Computed values

[r2SCAN+rVV10] C16H16CoN2O4 in No. 2: cobalt electric field gradient (Vzz) = -16.4 ×10²¹ V/m², ηQ(Co) = 0.29, unsigned quadrupole coupling constant (QCC) of Co = 166 MHz, highest pure quadrupole resonance frequency of cobalt = 35.3 MHz